Calculated properties

formula, symmetry, system, functional, theoretical E_gap [eV]
monoclinic Ag2HgSiSe2Te2, Pm, -, HSEsol, 0.48
MnNiGe, P63/mmc, spins up-down-up-down, rVV10, 0.00
monoclinic TiWSe4, P2/m, at the lattice parameters of HfWSe4, r2SCAN+rVV10, 0.00
PdBe4Al, F-43m, -, r2SCAN, 0.00
rhombohedral NaGaIn2I6, R-3, -, HSE06, 1.30
tetragonal Si2O3Cl2, I-42d, -, HSE06, 7.49
cubic V3Zn, Pm-3n, -, HSE06, 0.00
tetragonal NaIF4, I4/mcm, -, HSE06, 4.30
ZnSnAsP, I212121, -, DD-RSH-CAM with spin-orbit coupling, 1.22
monoclinic SrMgO4, C2, -, MVS, 3.45
monoclinic Au4CuIn, C2/m, at the lattice parameters of Au4AgIn, optB86b-vdW, 0.00
trigonal RbKZn2P2, P-3m1, -, LAK, 1.38
orthorhombic BaC8, Fddd, -, HSE06, 0.00
tetragonal MgPbHg2Te4, I-42m, at the lattice parameters of MgCdHg2Te4, HSE06, 0.74
trigonal CsRbPdSi2, P3m1, -, LDA, 0.36
monoclinic Ru(SO4)2, C2/m, -, r2SCAN+rVV10, 1.13
monoclinic Hf2ON2, P2/c, -, r2SCAN, 2.47
orthorhombic ordered InSb0.25As0.75, Pmn2_1, -, HSE06, 0.31
Na2H2S, I4/mmm, -, r2SCAN, 4.30
Ni3TiSe2S2, Cmm2, -, HSE06, 1.13
tetragonal FeCoNi4Zn2C2, I4/mmm, -, rMS-RPBEl, 0.00
GdIn3O6, P-3m1, -, r2SCAN, 1.44
tetragonal LiCd2GaTe4, I-42m, 1.5 GPa, DD-RSH-CAM, 2.48
hexagonal GaAl2As3 (10-10), P6_3mc, t_film = 3.5 Å, PBEsol+D3(BJ), 2.16
cubic Sc3Cu3Sb4, I-43d, -, HSE06, 0.56
monoclinic CuPuF5, C2/c, -, HSE06, 0.80
Bi4SSeTe4, Cm, -, HSE06+D3(BJ), 1.11
trigonal HfWSe2Te2, P3m1, 1.5 GPa, HSE06, 0.00
Nb3Mo3Ge2Si, P-62m, -, LDA, 0.00
monoclinic PbTi2O6, C2/m, -, HSE06, 2.27
orthorhombic Pd3Au5, Cmmm, -, r2SCAN, 0.00
hexagonal Ta2Zn3Ge, P6_3/mmc, -, r2SCAN, 0.00